Compound & Space group & Theory & Result \\
\hline
GePb & F$\bar{4}$3m, No. 216 & CHGNet 0.3.0 (machine-learned potential) & unit cell volume 273.0 Å³; number of atoms in the cell 8 \\
Cr$_{3}$Ni & Cmmm, No. 65 & GGA-PBEsol & unit cell volume 87.48 Å³; number of atoms in the cell 8 \\
PtSSe & C2/m & optB88-vdW & unit cell volume 247.6 Å³; number of atoms in the cell 12; volume per atom 20.63 Å³ \\
Be$_{2}$Cd$_{2}$S$_{3}$Se & Pm, No. 6 & WC & unit cell volume 156.5 Å³; number of formula units Z 1 \\
Na$_{6}$OS$_{2}$ & P$\bar{3}$m1, No. 164 & GGA-PBEsol & unit cell volume (Z = 1) 165.2 Å³ \\
CaO$_{4}$Sc$_{2}$ & Fd$\bar{3}$m, No. 227 & r²SCAN & unit cell volume (Z = 8) 745.4 Å³ \\
Li$_{4}$Nb$_{3}$O$_{12}$Ta & R3, No. 146 & r²SCAN & unit cell volume (hexagonal axes) 633.6 Å³; number of formula units Z 3 \\
C$_{5}$Mo$_{6}$Ni$_{11}$ & C2/m, No. 12 & GGA-PBE & unit cell volume 471.2 Å³; number of formula units Z 2; volume per atom 10.71 Å³ \\